crystal; symmetry; system; theory; remark; result
β-Si3N4; P6_3/m; O at an interstitial site; r²SCAN; -; metastable (0/-1) level relative to the valence band maximum 1.73 eV
Si-I; -; defect pair of a substitutional As dopant and F at an interstitial site; r²SCAN; -; metastable (+2/+1) level relative to the valence band maximum 0.41 eV
InGaZnO4; P2/m; Zn on Ga's site next to a vacancy of In, an ordered alloy; r²SCAN; Zn_Ga–v_In can rearrange into a lower defect; metastable (-2/-3) level relative to the valence band maximum 0.76 eV
rutile TiO2; -; defect pair of a substitutional Al impurity at the Ti site and a substitutional Ga impurity at the Ti site; HSE; sensitive to the host's soft mode; "metastable (0/-1) level relative to the valence band maximum 0.67 eV; metastable (0/-1) level's depth below the conduction band minimum 2.71 eV; metastable (-1/-2) level relative to the valence band maximum 0.31 eV; metastable (-1/-2) level's depth below the conduction band minimum 3.07 eV"
alpha-Al2O3; -; defect pair of a substitutional C impurity at the O site and a substitutional C impurity at the O site; HSE; "C_O–C_O(+6) may not be converged; a level of C_O–C_O may be missing"; "metastable (+6/+5) level relative to the valence band maximum 1.42 eV; metastable (+6/+5) level's depth below the conduction band minimum 6.69 eV"
C; Fd-3m; P on C's site next to Sn on C's site; r²SCAN; P_C–Sn_C(-1) may not be converged; metastable (0/-1) level relative to the valence band maximum 3.63 eV
baddeleyite (ZrO2); -; defect pair of a substitutional Hf impurity at the Zr site and a substitutional Mg impurity at the Zr site; HSE; -; "metastable (0/-1) level relative to the valence band maximum 1.69 eV; metastable (0/-1) level's depth below the conduction band minimum 3.52 eV; metastable (-1/-2) level relative to the valence band maximum 0.99 eV; metastable (-1/-2) level's depth below the conduction band minimum 4.21 eV"
baddeleyite-type HfO2; -; defect pair of a substitutional C impurity at the O site and a substitutional Zr impurity at the Hf site; HSE; "C_O–Zr_Hf(+6) has rearranged away from the named sites; C_O–Zr_Hf(+6) may not be converged"; "metastable (+6/+5) level relative to the valence band maximum 2.69 eV; metastable (+6/+5) level's depth below the conduction band minimum 3.00 eV"
beta-Ga2O3; C2/m; defect pair of a substitutional C impurity at the O site and a vacant O site; HSE; -; "metastable (+3/+2) level relative to the valence band maximum 1.14 eV; metastable (+3/+2) level's depth below the conduction band minimum 3.04 eV; metastable (+2/+1) level relative to the valence band maximum 2.97 eV; metastable (+2/+1) level's depth below the conduction band minimum 1.22 eV; metastable (+1/0) level relative to the valence band maximum 2.61 eV; metastable (+1/0) level's depth below the conduction band minimum 1.57 eV"
bixbyite In2O3; -; defect pair of a vacant O site and H at an interstitial site; HSE; the atom fills the vacancy; "metastable (+2/+1) level relative to the valence band maximum 1.79 eV; metastable (+2/+1) level's depth below the conduction band minimum 0.82 eV"
4H-SiC; P63mc; F on C's site next to P on C's site; r²SCAN; F_C–P_C(+4) may not be converged; metastable (+4/+3) level relative to the valence band maximum 0.06 eV
alpha-quartz SiO2; P3221; C on Si's site next to a vacancy of O; HSE; "C_Si–v_O(0) may not be converged; C_Si–v_O(0) has rearranged away from the named sites"; "metastable (+1/0) level relative to the valence band maximum 3.28 eV; metastable (+1/0) level's depth below the conduction band minimum 4.50 eV"